Simulation summary

The (001) surface of Ba2PbO3 in P-1 was studied in r²SCAN, where its surface energy γ equals 0.26 J/m^2. Within HSE, MgTiN2 in R-3m, no. 166 is found to have an electronic dielectric constant of 8.58, a refractive index n of 2.93, a birefringence Δn of 0.636, a reflectance in the transparent region below the gap of 0.241 and an electronic polarizability of 6.68 Å³ per formula unit. Within r2SCAN+U, Ba2CeNbO6 in C2/m, no. 12 is found to have a distance to the convex hull of 0.0 meV per atom and a ρ_calc of 6.27 g/cm^3. Within HSE, Sc2Te in I4/mmm, no. 139 (-3% biaxial strain in the (001) plane) is found to have a lowest zone-center optical phonon frequency (negative if imaginary) of 95.44 cm^-1. Within r²SCAN, Zr4ON3F5 in P21/c, no. 14 is found to have an average atomic basin volume of zirconium from Bader analysis of 10.3 Å^3, an average atomic basin volume of oxygen from Bader analysis of 12.2 Å^3, an average atomic basin volume of nitrogen from Bader analysis of 12.9 Å^3 and an average atomic basin volume of fluorine from Bader analysis of 11.4 Å^3. BaYbS2 in R-3m, no. 166 was studied in HSE, where its computed smallest valence-to-conduction band separation at the same k-point equals 0.87 eV. Within r²SCAN, Eu2Rh2Al8SiGe3 in I4mm, no. 107 (at 8 GPa) is found to have a computed energy band gap of 0.00 eV. Within r²SCAN, Sr2Te3O8 in C2/c is found to have a nearest-neighbour bond length d(Te–O) of 1.85 angstrom and a nearest-neighbour bond length d(Sr–O) of 2.43 angstrom.